Task: estimate the r2SCAN result for AlIrO<sub>6</sub>Sn (P-31c).
Answer: closest Al–O contact distance 1.89 Å, closest Ir–O contact distance 1.96 Å and closest Sn–O contact distance 2.09 Å

Task: estimate the r2SCAN result for Co<sub>2</sub>Ga<sub>5</sub> (P6<sub>3</sub>/mmc).
Answer: closest Co–Ga contact distance 2.35 Å